DFT results

Within r²SCAN, ZnPd3Hf2 [P4mm, tetragonal] is found to have an energy above the convex hull of 0.0 meV atom⁻¹, a crystal binding energy relative to isolated atoms of 5.15 eV atom⁻¹, a DOS(EF) of 0.38 per eV per atom, a bare Sommerfeld coefficient of 5.34 mJ/(mol K²), a density ρ of 12.24 g/cm³ and a ΔHf (incl. SOC) of -0.732 eV atom⁻¹.
Within r²SCAN, TaTi2Si2 [P4/mbm, tetragonal] is found to have an energy above the convex hull of 0.0 meV atom⁻¹, a crystal binding energy relative to isolated atoms of 6.12 eV atom⁻¹, a DOS(EF) of 0.41 per eV per atom, a bare Sommerfeld coefficient of 4.85 mJ/(mol K²), a density ρ of 7.27 g/cm³ and a ΔHf (incl. SOC) of -0.790 eV atom⁻¹.
Within r²SCAN, Pt2Ni [I41/amd, tetragonal] is found to have an energy above the convex hull of 45 meV atom⁻¹, a crystal binding energy relative to isolated atoms of 5.42 eV atom⁻¹, a DOS(EF) of 1.20 per eV per atom, a bare Sommerfeld coefficient of 8.46 mJ/(mol K²), a density ρ of 17.81 g/cm³ and a ΔHf (incl. SOC) of -0.072 eV atom⁻¹.
SnGa7 [I4/mmm, tetragonal] was studied in r²SCAN, where its energy above the convex hull equals 170 meV atom⁻¹, its crystal binding energy relative to isolated atoms equals 2.72 eV atom⁻¹, its DOS(EF) equals 0.37 per eV per atom, its bare Sommerfeld coefficient equals 7.04 mJ/(mol K²), its density ρ equals 6.53 g/cm³ and its ΔHf (incl. SOC) equals 0.171 eV atom⁻¹.